DFT results

formula, symmetry, method, result
orthorhombic Ba3Cr2O7, Cmce, PBE+U, cell volume V (48 atoms) 678.2 Å³
rhombohedral LuGa2AlSe6, R3, DFT-r2SCAN, cell volume V (hexagonal axes) 686.7 Å³; number of atoms in the cell 30
cubic Li2CaPb, Fm-3m, DFT-PBE, cell volume V (Z = 4) 350.1 Å³
antifluorite magnesium stannide, -, B3LYP, cell volume V (12 atoms) 315.0 Å³; volume per atom 26.25 Å³
orthorhombic CaMnRhAs2, F222, r2SCAN+rVV10, cell volume V (20 atoms) 344.3 Å³; volume per atom 17.21 Å³
hexagonal NdMn6SiGe5, P-6m2, MACE-MPA-0 (machine-learned potential), cell volume V 192.1 Å³; number of formula units Z 1; volume per atom 14.77 Å³
trigonal MoW2O9, P-3m1, DFT-PBE, cell volume V (Z = 1) 169.0 Å³
tetragonal RbInI2, P4/mmm, r2SCAN+rVV10, cell volume V (Z = 1) 155.2 Å³
fcc barium metal, -, MS2, cell volume V 262.1 Å³; number of atoms in the cell 4; volume per atom 65.53 Å³
trigonal TiW3Co8, P3m1, DFT-PBEsol, cell volume V (Z = 1) 139.2 Å³
trigonal VCrC, P3m1, rMS-RPBEl, cell volume V 30.66 Å³; number of formula units Z 1
SiGe, P63/mmc, GFN1-xTB (tight binding), cell volume V 74.36 Å³; number of formula units Z 2
hexagonal Fe4Co5Ga, P6_3/mmc, DFT-r2SCAN, cell volume V (Z = 2) 235.4 Å³
TiHfS4, Cmmm, PET-OMAD-S (machine-learned potential), cell volume V (12 atoms) 246.0 Å³; volume per atom 20.50 Å³
trigonal magnesium aluminum oxide (MgAl2O4), P3m1, DFT-r2SCAN, cell volume V 396.1 Å³; number of formula units Z 6
cubic Ti3VMn2C, Fd-3m, DFT-PBEsol, cell volume V 1390 Å³; number of formula units Z 16; volume per atom 12.41 Å³
hexagonal SnCo3Ge2, P6/mmm, HSEsol, cell volume V 82.24 Å³; number of atoms in the cell 6
rhombohedral K3AuSe2, R-3c, r2SCAN+rVV10, "cell volume V (hexagonal axes, 36 atoms) 1223 Å³; volume per atom 33.96 Å³"
Al2In2BiAs2Sb, Pmm2, PET-OMat-S (machine-learned potential), cell volume V (8 atoms) 243.6 Å³; volume per atom 30.45 Å³
ilmenite NaBiO3, R-3, DFT-PBE, "cell volume V (hexagonal axes, Z = 6) 453.3 Å³; volume per atom 15.11 Å³"
tetragonal NaCuAl2Te4, I-42m, HSEsol, cell volume V 475.8 Å³; number of formula units Z 2
tetragonal Nb3W2V, P4/mmm, DFT (LDA), cell volume V (Z = 1) 94.28 Å³; volume per atom 15.71 Å³
tetragonal Mn3Co3Pt2, P-4m2, DFT-PBE, cell volume V (8 atoms) 104.0 Å³; volume per atom 13.00 Å³
hexagonal NbCuZn, P-6m2, DFT-PBEsol, cell volume V (Z = 1) 42.36 Å³; volume per atom 14.12 Å³
orthorhombic arsenic (As), Pmma, DFT-r2SCAN, cell volume V 440.8 Å³; number of atoms in the cell 16
LaTe3, Cmcm, r2SCAN+D4, cell volume V (Z = 4) 521.8 Å³
rhombohedral DyMn12B6, R-3m, DFT-PBE, "cell volume V (hexagonal axes, Z = 3) 587.1 Å³"
monoclinic RnF3, P2_1/c, HSE06+D3, cell volume V 325.8 Å³; number of formula units Z 4
rhombohedral Mn2SnTiO6, R3, MACE-MPA-0 (machine-learned potential), "cell volume V (hexagonal axes, Z = 3) 357.2 Å³"
CuPt-ordered GaP0.5As0.5, R3m, PBE+D3, cell volume V (hexagonal axes) 264.0 Å³; number of atoms in the cell 12
monoclinic Sc4Se3Te3, Pm, PET-OMAD-S (machine-learned potential), cell volume V 461.1 Å³; number of formula units Z 2
monoclinic ordered Ba0.6Sr0.4TiO3, C2/m, DFT-r2SCAN, cell volume V 625.5 Å³; number of atoms in the cell 50; volume per atom 12.51 Å³